orthorhombic barium aluminum oxide (BaAl2O4) (space group Ama2) / r2SCAN / electron Frohlich coupling: 3.13 / electron polaron binding: 149 meV / electron polaron mass: 0.90 m_e / hole Frohlich coupling: 6.17 / mean longitudinal polar phonon: 46 meV
orthorhombic Ni14RhZn (space group Amm2) / r2SCAN / volume: 10.9 Å³/atom
Cu2CdTiSeS3 (space group P1) / r2SCAN / volume: 20.9 Å³/atom
BaAgAu2In (space group I-4m2) / r2SCAN / elastic constant (C11): 76.2 GPa / elastic constant (C12): 50.4 GPa / elastic constant (C13): 57.4 GPa / elastic constant (C33): 92.4 GPa / elastic constant (C44): 22.8 GPa / elastic constant (C66): 13.6 GPa